When the (114) surface plane of Ga3AlSb2As2 (space group P-4m2) is calculated with r2SCAN+rVV10, the surface IP is 5.00 eV. We ran r2SCAN on AgCO2N6 (space group P2/c) and found that its convex hull distance ΔE_hull is 772 meV per atom, its cohesive energy is 4.14 eV per atom and its volumetric mass density is 3.22 g/cc. When Ba2BiAs2 (space group Cmmm) is calculated with r2SCAN+rVV10, the average Bader volume of Ba is 28.2 Å^3, the average Bader volume of Bi is 44.9 Å^3 and the average Bader volume of As is 29.1 Å^3. We ran r2SCAN+rVV10 on Ca6Te5 (space group C2/m) and found that its electron effective mass along a direction 9° from [10−1] is 0.52 m0, its electron effective mass along a direction 9° from [101] is 0.55 m0 and its electron m* (∥ b) is 0.65 m0.